Computed values

- (2 1 1) HfZrO₄ surface [I4₁md], top layer O, then Hf, O, O and Hf, from the bulk band edges: r²SCAN surface ionisation energy 7.08 eV
- SrScPd2 [P4/mmm]: r²SCAN hyperbolic window width 0.00 eV, average interband dielectric loss factor ε″ over the 800–2500 nm band 25
- pyrochlore Bi₂Sn₂O₇ [Fd-3m]: r²SCAN n(Bi 6s) per atom summed over filled states 1.9, occupied Bi 6s band center relative to the valence band maximum -8.13 eV, n(Bi 6p) per atom summed over filled states 1.3, occupied Bi 6p band center relative to the valence band maximum -3.59 eV, n(Sn 5s) per atom summed over filled states 0.6, occupied Sn 5s band center relative to the valence band maximum -6.35 eV
- Th2Ge [I4/mcm], (101) surface: r²SCAN surface formation energy 1.36 J m-2